Calculated properties

Within r2SCAN+U, WO (tungsten(II) oxide) [Cccm] is found to have a conventional cell volume of 115.0 Å³ and a number of atoms in the cell of 8. Within r²SCAN, Nb5W3 [Cmmm] is found to have a unit cell volume (16 atoms) of 272.8 Å³. Within r²SCAN, V5W2 [R-3m] is found to have a volume of the conventional unit cell (hexagonal axes, Z = 3) of 293.5 Å³. Within r2SCAN+rVV10, TaSi2N4 [P-6m2] is found to have a unit cell volume of 78.61 Å³, a number of atoms in the cell of 7 and a volume per atom of 11.23 Å³. Within LAK, spinel CoCr2O4 [Fd-3m] is found to have a conventional cell volume of 594.7 Å³ and a number of atoms in the cell of 56. Within OFR2, Ti2Co3NiAl6 [I4mm] is found to have a unit cell volume of 307.0 Å³ and a number of atoms in the cell of 24. Within r²SCAN, GaRhO3 [R3c] is found to have a unit cell volume (hexagonal axes) of 304.5 Å³ and a number of formula units Z of 6. NbAu3 [P4/mmm] was studied in vdW-DF3-opt2, where its cell volume V equals 69.49 Å³ and its number of atoms in the cell equals 4.